Calculated properties

## AlGeTe3 (P-31m, trigonal)
r2SCAN+rVV10 results
constant-volume heat capacity at 50 K: 51.0 J/(mol K)
constant-volume heat capacity at 100 K: 87.5 J/(mol K)
constant-volume heat capacity at 200 K: 112.0 J/(mol K)
constant-volume heat capacity at 298 K: 118.5 J/(mol K)
constant-volume heat capacity at 600 K: 123.0 J/(mol K)
constant-volume heat capacity at 1000 K: 124.0 J/(mol K)

## Ca2Pt3Al9 (Cmcm)
r2SCAN results
constant-volume heat capacity at 50 K: 57 J/(mol K)
constant-volume heat capacity at 100 K: 161 J/(mol K)
constant-volume heat capacity at 200 K: 273 J/(mol K)
constant-volume heat capacity at 298 K: 311 J/(mol K)
constant-volume heat capacity at 600 K: 339 J/(mol K)
constant-volume heat capacity at 1000 K: 346 J/(mol K)

## K3NpO4(OH)2·2H2O (P21/c, monoclinic)
r2SCAN results
constant-volume heat capacity at 50 K: 70 J/(mol K)
constant-volume heat capacity at 100 K: 153 J/(mol K)
constant-volume heat capacity at 200 K: 236 J/(mol K)
constant-volume heat capacity at 298 K: 283 J/(mol K)
constant-volume heat capacity at 600 K: 353 J/(mol K)
constant-volume heat capacity at 1000 K: 389 J/(mol K)

## MgZrCl6 (P-31c, trigonal)
r2SCAN+rVV10 results
constant-volume heat capacity at 50 K: 57.6 J/(mol K)
constant-volume heat capacity at 100 K: 116.8 J/(mol K)
constant-volume heat capacity at 200 K: 168.0 J/(mol K)
constant-volume heat capacity at 298 K: 184.0 J/(mol K)
constant-volume heat capacity at 600 K: 195.2 J/(mol K)
constant-volume heat capacity at 1000 K: 198.4 J/(mol K)

## K2CN2 (potassium carbodiimide) (C2/m, monoclinic)
r2SCAN results
constant-volume heat capacity at 50 K: 29.0 J/(mol K)
constant-volume heat capacity at 100 K: 62.5 J/(mol K)
constant-volume heat capacity at 200 K: 85.5 J/(mol K)
constant-volume heat capacity at 298 K: 95.0 J/(mol K)
constant-volume heat capacity at 600 K: 109.5 J/(mol K)
constant-volume heat capacity at 1000 K: 117.0 J/(mol K)

## YIn3S6 (P21/m, monoclinic)
r2SCAN results
constant-volume heat capacity at 50 K: 65 J/(mol K)
constant-volume heat capacity at 100 K: 142 J/(mol K)
constant-volume heat capacity at 200 K: 210 J/(mol K)
constant-volume heat capacity at 298 K: 230 J/(mol K)
constant-volume heat capacity at 600 K: 244 J/(mol K)
constant-volume heat capacity at 1000 K: 248 J/(mol K)

## AgI (F-43m)
r2SCAN+rVV10 results
constant-volume heat capacity at 50 K: 32.6 J/(mol K)
constant-volume heat capacity at 100 K: 44.0 J/(mol K)
constant-volume heat capacity at 200 K: 48.2 J/(mol K)
constant-volume heat capacity at 298 K: 49.2 J/(mol K)
constant-volume heat capacity at 600 K: 49.8 J/(mol K)
constant-volume heat capacity at 1000 K: 49.8 J/(mol K)
measured: heat capacity = 54.4 J/(mol K) (zincblende, 300 K)

## Al4C2SeS (I-4, tetragonal)
r2SCAN results
constant-volume heat capacity at 50 K: 14.4 J/(mol K)
constant-volume heat capacity at 100 K: 55.2 J/(mol K)
constant-volume heat capacity at 200 K: 116.8 J/(mol K)
constant-volume heat capacity at 298 K: 148.8 J/(mol K)
constant-volume heat capacity at 600 K: 183.2 J/(mol K)
constant-volume heat capacity at 1000 K: 193.6 J/(mol K)

## γ′-Fe4N (Pm-3m)
r2SCAN results
constant-volume heat capacity at 50 K: 23.0 J/(mol K)
constant-volume heat capacity at 100 K: 58.0 J/(mol K)
constant-volume heat capacity at 200 K: 90.0 J/(mol K)
constant-volume heat capacity at 298 K: 104.0 J/(mol K)
constant-volume heat capacity at 600 K: 118.0 J/(mol K)
constant-volume heat capacity at 1000 K: 122.0 J/(mol K)
measured: heat capacity = 29.27 cal/(mol K) (298 K)

## NaFeGe2O6 (C2/c)
r2SCAN+U results
constant-volume heat capacity at 50 K: 26 J/(mol K)
constant-volume heat capacity at 100 K: 79 J/(mol K)
constant-volume heat capacity at 200 K: 149 J/(mol K)
constant-volume heat capacity at 298 K: 185 J/(mol K)
constant-volume heat capacity at 600 K: 228 J/(mol K)
constant-volume heat capacity at 1000 K: 241 J/(mol K)

## alpha-potassium ditelluride (K2Te2)
r2SCAN+rVV10 results
constant-volume heat capacity at 50 K: 60.0 J/(mol K)
constant-volume heat capacity at 100 K: 85.2 J/(mol K)
constant-volume heat capacity at 200 K: 95.6 J/(mol K)
constant-volume heat capacity at 298 K: 98.0 J/(mol K)
constant-volume heat capacity at 600 K: 99.2 J/(mol K)
constant-volume heat capacity at 1000 K: 99.6 J/(mol K)

## Cs2Pb2O3 (I213, cubic)
r2SCAN+rVV10 results
constant-volume heat capacity at 50 K: 74.2 J/(mol K)
constant-volume heat capacity at 100 K: 117.6 J/(mol K)
constant-volume heat capacity at 200 K: 147.7 J/(mol K)
constant-volume heat capacity at 298 K: 159.6 J/(mol K)
constant-volume heat capacity at 600 K: 170.1 J/(mol K)
constant-volume heat capacity at 1000 K: 172.9 J/(mol K)